Computed values

We ran r2SCAN+rVV10 on Sn5GeSb4 [I4/mmm] and found that its tin 5s density of states at the Fermi energy per eV per tin atom is 0.099, its tin 5p density of states at the Fermi energy per eV per tin atom is 0.28, its germanium 4s density of states at the Fermi energy per eV per germanium atom is 0.046, its germanium 4p density of states at the Fermi energy per eV per germanium atom is 0.50, its antimony 5s density of states at the Fermi energy per eV per antimony atom is 0.034 and its antimony 5p density of states at the Fermi energy per eV per antimony atom is 0.44.
When the ScCoGe(001) surface [Pnma, #62] (Sc termination above Ge) is calculated with DFT-r2SCAN, the perpendicular relaxation of the outermost scandium atoms away from the slab's central plane is -0.24 Å.
When an orthorhombic CrB(111)/orthorhombic AlGaN2(010) [wurtzite (10-10)] junction is calculated with r2SCAN+rVV10, the minimum distance across the interface d_min is 1.58 Å and the interface dipole barrier is 0.846 eV.
When Ca3(BO3)2 [R-3c, #167] is calculated with DFT-HSE06, the theoretical energy band gap is 6.75 eV.
When AuTeBr8 [P-1, #2] is calculated with r2SCAN+rVV10, the VB1–VB2 splitting is 0.01 eV.
When K2AgP [Cmcm, #63] (at 300 K) is calculated with r2SCAN+rVV10, the phononic part of the thermal conductivity for heat flow along the crystallographic a axis is 1.8 W/m·K, the lattice thermal conductivity along the b axis is 1.7 W/m·K and the lattice thermal conductivity along the c axis is 2.3 W/m·K.
We ran DFT-r2SCAN on Ba3Pt8Cu [R3m, #160] and found that its ρλ along the worst axis is 17.6 ×10⁻¹⁶ Ω m².
When Rb4PoO5 [P-1] is calculated with DFT-r2SCAN, the Po–O nearest-neighbor distance is 2.04 Å and the Rb–O nearest-neighbor distance is 2.74 Å.
When V6Cr2Ga [C2/m, #12] is calculated with DFT-r2SCAN, the bare plasma frequency ωpl is 1.75 eV, the root-mean-square Fermi velocity is 1.31 ×10⁵ m/s, the ρ0λ product is 23.6 ×10⁻¹⁶ Ω m², the lowest Drude plasma frequency is 1.67 eV, the maximum plasma frequency is 1.80 eV and the ρλ along the most favorable axis is 22.4 ×10⁻¹⁶ Ω m².
We ran Boltzmann equation in r2SCAN on Ag6Cd3Sb4Se9S3 [R3, #146] and found that its r2SCAN BTE coherent share of κ_lat at 300 K is 40.64 %, its max-to-min anisotropy ratio of the phonon thermal conductivity at 300 K from r²SCAN BTE calculations is 1.01, its worst-direction phonon thermal conductivity kph at 300 K (Boltzmann transport, r2SCAN) is 0.36 W/m·K, its ⟨Γ/ω⟩ (phonon BTE, r2SCAN, 300 K) is 7.36 % and its orientationally averaged κ_lat at 300 K from r2SCAN is 0.37 W/m·K.
When TlAs2O6 [P-31m, #162] is calculated with DFT-r2SCAN, the single-axis rms displacement u_rms (Tl, 0 K) is 0.038 Å, the single-axis rms displacement u_rms (As, 0 K) is 0.033 Å and the single-axis rms displacement u_rms (O, 0 K) is 0.053 Å.
We ran DFT-r2SCAN on Ti4NSe5 [C2/m, #12] and found that its ε2^inter(3 eV) is 8.3 and its ε2^inter(5 eV) is 7.9.
When SrLaBi [P4/nmm, #129] is calculated with r2SCAN+rVV10, the ε′(633 nm) is 7.1 and the imaginary part of the dielectric constant at a wavelength of 633 nm is 9.4.
When La2Zn2Al [C2/m] is calculated with DFT-r2SCAN, the bandwidth of hyperbolic dispersion is 0.00 eV and the absorptive part ε2 of the interband dielectric function averaged from 800 to 2500 nm is 44.
We ran r2SCAN+rVV10 shifted to the HSE06 gap on C18H18Cl2N2 [P21/c, #14] and found that its E_onset (direct absorption, α = 1/μm) is 3.54 eV, its theoretical absorption onset energy minus bandgap is 0.08 eV, its E_onset (direct absorption, α = 10/μm) is 3.56 eV, its absorption coefficient at 589 nm from direct transitions is 0.00 per μm and its η_max of an ideal 0.5 μm thick solar cell (direct transitions only) is 1.1 %.
We ran SCAN on TaPd2 [I4/mmm, #139] (remark: doubtful: it includes the strain energy of another functional's geometry) and found that its ΔHf is -0.49 eV per atom.
We ran DFT-r2SCAN on Cu2Au2In [C2/m, #12] and found that its atomic volume is 15.9 Å3/atom.
We ran DFT-r2SCAN on Ca2YPt2 [P4/mbm, #127] and found that its absorption cross section per particle volume (C_abs/V) for a small sphere immersed in water, 400 to 700 nm is 21 μm²/μm³ and its absorption cross section per particle volume (C_abs/V) for a small sphere immersed in water, 700 to 1350 nm is 5.9 μm²/μm³.
We ran DFT-HSE06 on LuCrRh6 [P4/mmm, #123] and found that its softest optical mode frequency at q = 0 (negative if unstable) is 82.48 cm-1.
We ran r2SCAN+U on BaMn2V2O8 [R-3, #148] and found that its energy above the convex hull is 12 meV atom⁻¹ and its D_calc is 4.58 g cm⁻³.
When a sheet of NbMoS2Se2 [C2/m] (1 layer) is calculated with rVV10, the energy of cleavage is 0.47 J/m².
We ran MACE-MPA-0 (machine-learned potential) on BaLaCuS3 [Cmcm] and found that its ΔHf is -1.73 eV per atom.
We ran r2SCAN+rVV10 on C2H6BaN4O5 [P21/c, #14] and found that its modulus of elasticity in shear is 12.1 GPa, its modulus of elasticity is 32.4 GPa, its ν is 0.34, its D_calc is 2.71 g cm⁻³, its bulk modulus under hydrostatic loading is 30.3 GPa and its universal anisotropic index is 2.0.
When ordered In0.5Al0.5Sb [R3m, #160] (+0.8% uniaxial strain along [11-20]) is calculated with DFT-r2SCAN, the softest optical mode frequency at q = 0 (negative if unstable) is 30.97 cm-1.
When Ag3VS4 [P-43m, #215] is calculated with r2SCAN+rVV10 and r2SCAN, the wavenumber of the most intense infrared band is 393 cm-1, the IR intensity of the most intense mode is 603 km/mol, the combined IR intensity of all vibrational modes is 658 km/mol and the frequency of the highest polar LO mode is 404 cm-1.
We ran DFT-HSE06 on Nb2Mn3Ge [P63/mmc, #194] (remark: doubtful) and found that its atomic volume is 16.2 Å3/atom.
We ran DFT-r2SCAN on monoclinic GaAlO3 [C2/m, #12] and found that its magnetization M is 0.00 μB/atom.
We ran DFT-r2SCAN on K2Re3Se6 [C2/c, #15] and found that its mean atoms-in-molecules (AIM) charge on K is 0.82 e, its mean atoms-in-molecules (AIM) charge on Re is 0.75 e and its mean atoms-in-molecules (AIM) charge on Se is -0.65 e.
We ran DFT-r2SCAN on Pd8CuSi2 [Immm, #71] and found that its absorptive part ε2 of the interband dielectric function averaged from 800 to 2500 nm is 48.
We ran DFT-r2SCAN on NiRhAl2 [P4/mmm, #123] and found that its mean Bader atomic volume of nickel is 16.6 Å^3, its mean Bader atomic volume of rhodium is 22.9 Å^3 and its mean Bader atomic volume of aluminum is 5.5 Å^3.
When Cs2PbCl3F [Immm, #71] is calculated with r2SCAN shifted to the HSE06 gap with spin–orbit coupling, the E_onset (direct absorption, α = 1/μm) is 2.86 eV, the theoretical absorption onset energy minus bandgap is 0.00 eV, the E_onset (direct absorption, α = 10/μm) is 4.19 eV, the absorption coefficient at 589 nm from direct transitions is 0.00 per μm and the η_max of an ideal 0.5 μm thick solar cell (direct transitions only) is 6.2 %.
We ran DFT-PBEsol on the PdSe(101) surface [P42/mmc, #131] (6.3 Å film) and found that its VBM depth below vacuum is 5.22 eV.